First-principles data

When Cu3AuPd2 (P4/mmm, No. 123) is calculated with MACE-MPA-0 (machine-learned potential), the cell volume (Z = 1) is 85.07 Å³.
When Au2TlKI4 (I222, No. 23) is calculated with PET-MAD-S 1.6 (machine-learned potential), the cell volume is 622.0 Å³ and the number of atoms in the cell is 16.